First-principles data

HSE06+BSE gives ZrSiO4 [I-4m2] a binding energy of the lowest direct exciton of 0.709 eV and a refractive index at 589 nm with excitons of 1.982. Experiment gives ZrSiO4 (zircon, I41/amd) a refractive index of 1.92 (at 589 nm, 298 K).

HSE06+BSE gives monoclinic C6H3F3 [#15] (at 2 GPa) a binding energy of the lowest direct exciton of 2.357 eV, an energy of the lowest bright exciton of 3.969 eV and a refractive index at 589 nm with excitons of 1.789.

HSE06+BSE predicts that Al2WO6 [P-31m] has a binding energy of the lowest direct exciton of 1.013 eV, an energy of the lowest bright exciton of 3.518 eV and a refractive index at 589 nm with excitons of 2.322.

G0W0+BSE gives La2CdPtO6 [R-3] (+2.4% uniaxial strain along [1-100]) (remark: doubtful) a binding energy of the lowest direct exciton of 0.836 eV.

HSE06+BSE predicts that orthorhombic LaNbO4 [#36] (remark: doubtful) has a binding energy of the lowest direct exciton of 0.531 eV, an energy of the lowest bright exciton of 4.250 eV and a refractive index at 589 nm with excitons of 2.332. In the lab, LaNbO4 (fergusonite, C2/c) shows a refractive index of 2.077 (single crystal, least principal value).

HSE06+BSE gives monoclinic BaCN2 [#12] a binding energy of the lowest direct exciton of 0.738 eV and a refractive index at 589 nm with excitons of 1.939.

HSE06+BSE predicts that orthorhombic SiBr3At [#31] has a binding energy of the lowest direct exciton of 1.962 eV.

HSE06+BSE gives monoclinic C5H8F4N2O [#15] (+1.5% biaxial strain in the (001) plane, other dimensions held) a binding energy of the lowest direct exciton of 3.298 eV and a refractive index at 589 nm with excitons of 1.600.

HSE06+BSE predicts that AsOF [P21] (-0.5% biaxial strain in the (010) plane) has a binding energy of the lowest direct exciton of 1.180 eV, an energy of the lowest bright exciton of 4.429 eV and a refractive index at 589 nm with excitons of 1.965.

HSE06+BSE gives LiNbO3-type MgTiO3 (-2% biaxial strain in the (0001) plane) a binding energy of the lowest direct exciton of 0.871 eV, an energy of the lowest bright exciton of 4.646 eV and a refractive index at 589 nm with excitons of 2.268. In the lab, unstrained MgTiO3 (geikielite (hexagonal), R-3) shows a refractive index of 2.19 (mean index).

HSE06+BSE gives SnHfSi2O8 [Cmmm] (on the lattice of SnGeSi2O8) a binding energy of the lowest direct exciton of 0.462 eV and a refractive index at 589 nm with excitons of 1.959.

HSE06+BSE predicts that KAsF4 [C2] has a binding energy of the lowest direct exciton of 2.236 eV, an energy of the lowest bright exciton of 4.115 eV and a refractive index at 589 nm with excitons of 1.620.